With r2SCAN+DMFT at 600 K with a fixed double counting, we obtain for Cr<sub>2</sub>Mn<sub>4</sub>GeSiC<sub>2</sub> [#38] (double counting: fixed, bands: r2scan, kelvin: 600) a magnetic ions' share of the states at the poorer edge of the gap by DMFT, taken as 0 if there is no gap or a wide band sets it of 0.00 %.
Calculations on cesium lithium plutonium oxide (Cs<sub>2</sub>Li<sub>2</sub>PuO<sub>6</sub>) [#166] with DFT-r2SCAN yield a formation energy of -2.06 eV/atom.
With DFT-PBEsol, we obtain for SrPdMnSiGe [C2] a volume of 18.3 Å³/atom.
With DFT-HSE06, we obtain for the F<sub>O</sub> defect in γ-Ba<sub>4</sub>Ta<sub>2</sub>O<sub>9</sub> [#176] (6h site at (0.47, 0.05, 0.25)) a transition level above valence band (+1/0) of 4.94 eV, a transition level below conduction band (+1/0) of 0.65 eV, a transition level above valence band (0/-1) of 5.06 eV and a transition level below conduction band (0/-1) of 0.53 eV.
With r2SCAN shifted to the HSE06 gap, we obtain for Ca2LaSbO6 [Pc] a refractive index at long wavelengths of 1.90, an electronic permittivity of 3.59, a refractive index at 589 nm of 1.92, a birefringence at long wavelengths of 0.025, a birefringence at 589 nm of 0.027 and a Abbe number of 46.
With DFT-r2SCAN, we obtain for the Ru-Al compound Ru<sub>5</sub>Al<sub>6</sub> [#71] an interband ε2 (3 eV) of 9.9 and an interband ε2 (5 eV) of 5.1.
With r2SCAN+rVV10, without spin-orbit coupling, at 300 K, we obtain for KP<sub>3</sub>I<sub>4</sub> [#2] a density-of-states mass of the electrons of 1.19 mₑ and a density-of-states mass of the holes of 5.15 mₑ.
With r2SCAN+rVV10, we obtain for Sr6IrPt [Amm2] a states at Fermi level with spin-orbit coupling of 0.63 per eV per atom.
Calculations on the (Si<sub>Hf</sub> + F<sub>i</sub>) complex in monoclinic HfO<sub>2</sub> [#14] with DFT-HSE06 (remark: Si_Hf–F_i can rearrange into a lower defect) yield a net spin moment (charge -1) of 0 μB.
With r2SCAN+rVV10, we obtain for Ag2SbSeS2 [Cmc21] a resistivity times mean free path along worst axis of 469 ×10⁻¹⁶ Ω m².
Calculations on hexagonal Bi<sub>2</sub>Ge<sub>2</sub>Te<sub>5</sub> with r2SCAN+rVV10 yield a hole mass (in the ab plane) of 0.16 m_e and a hole mass (along c) of 0.61 m_e.
Calculations on Sr<sub>2</sub>P<sub>2</sub>TeO<sub>9</sub> [#2] (absolute temperature 300 K) with DFT-r2SCAN yield a median free path (heat carriers) of 14 nm, a median speed (heat carriers) of 2.7 km/s and a median lifetime (heat carriers) of 4.4 ps.
With r2SCAN+U+rVV10 shifted to the HSE06 gap, we obtain for RbScVBr6 [P-31c] a refractive index at long wavelengths of 1.80, an electronic permittivity of 3.22, a refractive index at 589 nm of 1.84, a birefringence at long wavelengths of 0.031, a birefringence at 589 nm of 0.042 and a Abbe number of 22.
With r2SCAN+U, we obtain for cesium lithium chromium oxide (Cs<sub>2</sub>LiCrO<sub>4</sub>) [#9] a net magnetic moment of 0.12 μB/atom.
With DFT-r2SCAN, we obtain for erbium copper sulfide (ErCuS<sub>2</sub>) [#62] a highest polar longitudinal frequency of 372 cm-1.
With DFT-r2SCAN, we obtain for the Sr-Ag-Sn compound Sr<sub>2</sub>Ag<sub>3</sub>Sn [#8] a width of hyperbolic range of 0.00 eV and a mean interband ε2 from 800 to 2500 nm of 32.